Computed values

## HfZr2TiN (hafnium zirconium titanium nitride) [P4/mmm, tetragonal]
r2SCAN meta-GGA results
distance to the convex hull: 93 meV/atom
atomisation energy per atom: 6.22 eV per atom
density of states at the Fermi level: 1.02 per eV per atom
Sommerfeld constant without mass enhancement: 12.00 mJ/(mol K²)
ρ: 8.02 g/cm^3
formation energy per atom including spin-orbit coupling: -0.779 eV per atom